First-principles data

## UICl2 [Cmcm]
r²SCAN+rVV10 results
principal EFG component Vzz at the I site: -25.9 ×10²¹ V/m²
I quadrupolar asymmetry parameter ηQ: 0.60
absolute value of the nuclear quadrupole coupling constant of iodine: 432 MHz
maximum iodine nuclear quadrupole resonance (NQR) frequency: 122 MHz
principal EFG component Vzz at the Cl site: -4.93 ×10²¹ V/m²
Cl quadrupolar asymmetry parameter ηQ: 0.36